Computed values

1. amorphous Co54Fe26B20 alloy: DFT (r2SCAN) (remark: a learned potential made the glass) density 8.016 g/cm³, mean coordination 12.2, mean bond length 2.429 Å, formation energy 0.0132 eV/atom
2. GaV3Nb2 (space group R-3m): DFT (r2SCAN) mean Bader charge (Nb) 0.43 e, mean Bader charge (V) 0.06 e, mean Bader charge (Ga) -1.04 e
3. Zn2HfMg (space group P4/mmm): DFT (r2SCAN) reflectance (450 nm) 51 %, reflectance (550 nm) 48 %, reflectance (633 nm) 50 %, reflectance (650 nm) 50 %
4. CrRbSe2O8 (space group P-3), lattice fixed to that of RbCrS2O8: PBEsol+DMFT largest lasting moment of a d shell in the paramagnet 2.914 μB, largest instantaneous moment of a d shell 3.058 μB